## chalcopyrite AgAlSe2 (I-42d)
r²SCAN+rVV10 results
mass of the electrons' large polaron: 0.173 mₑ
Fröhlich coupling α of the electrons: 0.37
binding of the electrons' large polaron: 12.3 meV
mean energy of the longitudinal polar phonons: 33 meV

## AgCdF₃ (R3c, no. 161)
r²SCAN, with polar phonons by Feynman's polaron results
mass of the electrons' large polaron: 0.982 mₑ

## Li2Cd2AsI3 (P-4m2)
r²SCAN+rVV10, with polar phonons by Feynman's polaron results
mass of the electrons' large polaron: 0.269 mₑ

## K2SiP2 (Ibam)
r²SCAN+rVV10, with polar phonons by Feynman's polaron results
mass of the electrons' large polaron: 1.005 mₑ

## HfS₃ (hafnium trisulphide) (P2₁/m, no. 11)
r²SCAN, with polar phonons by Feynman's polaron results
mass of the electrons' large polaron: 0.730 mₑ

## MgZrN2 (R-3m)
PBEsol, with polar phonons by Feynman's polaron results
mass of the electrons' large polaron: 0.401 mₑ

## Hg₂GeSe₄ (I-4, no. 82)
r²SCAN+rVV10, with polar phonons by Feynman's polaron results
mass of the electrons' large polaron: 0.097 mₑ

## defect chalcopyrite zinc indium selenide
r²SCAN+rVV10, with polar phonons by Feynman's polaron results
mass of the electrons' large polaron: 0.152 mₑ

## calcite-type InBO3 (R-3c)
r²SCAN, with polar phonons by Feynman's polaron results
mass of the electrons' large polaron: 0.654 mₑ

## ordered Ga₁.₅Al₀.₅O₃ (R3, no. 146)
r²SCAN, with polar phonons by Feynman's polaron results
mass of the electrons' large polaron: 0.383 mₑ

## MgBeSe2 (I-42d)
r²SCAN+rVV10 results
mass of the electrons' large polaron: 0.431 mₑ
Fröhlich coupling α of the electrons: 0.70
binding of the electrons' large polaron: 36.7 meV
Fröhlich coupling α of the holes: 1.06
binding of the holes' large polaron: 55.7 meV
mean energy of the longitudinal polar phonons: 52 meV

## NaTl4ScO4 (I-4)
r²SCAN results
mass of the electrons' large polaron: 0.944 mₑ
Fröhlich coupling α of the electrons: 1.97
binding of the electrons' large polaron: 68.9 meV
mean energy of the longitudinal polar phonons: 34 meV
electronic permittivity behind the polarons: 5.76
static permittivity behind the polarons: 17.1

## NaTlO₂ (R-3m, no. 166)
r²SCAN, with polar phonons by Feynman's polaron results
mass of the electrons' large polaron: 0.319 mₑ

## BeSO₄ (beryllium sulphate) (I-4, no. 82)
r²SCAN, with polar phonons by Feynman's polaron results
mass of the electrons' large polaron: 0.813 mₑ

## BaZr₂SnO₆ (R3m, no. 160)
r²SCAN+rVV10, with polar phonons by Feynman's polaron results
mass of the electrons' large polaron: 1.914 mₑ

## Zn2GeSe4 (I-4)
r²SCAN+rVV10, with polar phonons by Feynman's polaron results
mass of the electrons' large polaron: 0.175 mₑ